First-principles data

| Crystal | Space group | Theory | Result |
|---|---|---|---|
| NiAl$_2$ | I4/mmm | DFT (PBEsol) | cell volume 78.88 Å³; number of atoms in the cell 6 |
| CdZnS$_2$ | P3m1 | Stillinger-Weber (force field) | cell volume 177.1 Å³; number of formula units Z 2 |
| K$_2$Zn(CO$_3$)$_2$ | R$\bar{3}$m | DFT (r2SCAN) | cell volume (hexagonal axes) 396.3 Å³; number of atoms in the cell 33 |
| MgY2Al7 | P-4m2 | PET-OMat-S (machine-learned potential) | cell volume 205.7 Å³; number of atoms in the cell 10 |
| Ba$_2$BiSbO$_6$ | R$\bar{3}$ | HISS | cell volume (hexagonal axes, Z = 3) 461.8 Å³ |
| Y3GaSc6N10 | Pm | PET-MAD-S 1.6 (machine-learned potential) | cell volume 245.5 Å³; number of atoms in the cell 20 |
| orthorhombic germanium monosulfide | - | rev-vdW-DF2 | cell volume 164.6 Å³; number of formula units Z 4 |
| HfGaSn2 | I4/mmm | DFT (PBEsol) | cell volume (Z = 2) 167.5 Å³; volume per atom 20.93 Å³ |
| Cd$_2$SeTe | R3m | DFT (PBE) | cell volume (hexagonal axes) 396.6 Å³; number of formula units Z 3 |
| Tl2FeSnTe4 | I-42m | MACE-MPA-0 (machine-learned potential) | cell volume 540.9 Å³; number of formula units Z 2 |
| Sc$_4$B$_3$Bi | P$\bar{6}$m2 | DFT (r2SCAN) | cell volume (80 atoms) 1330 Å³ |
| Cu$_5$In | P$\bar{6}$m2 | MACE-MPA-0 (machine-learned potential) | cell volume 85.99 Å³; number of formula units Z 1 |
| Ba$_2$CaReO$_6$ | I4/m | DFT (r2SCAN) | cell volume 295.2 Å³; number of atoms in the cell 20 |
| CaLu$_7$Nb$_8$C$_{16}$ | P$\bar{1}$ | DFT (r2SCAN) | cell volume 403.2 Å³; number of formula units Z 1 |
| CuNb$_2$AsS$_2$ | R3m | DFT (r2SCAN) | cell volume (hexagonal axes) 304.2 Å³; number of formula units Z 3 |
| Mn7F16 | R-3 | r2SCAN+U | cell volume (hexagonal axes, 69 atoms) 941.2 Å³ |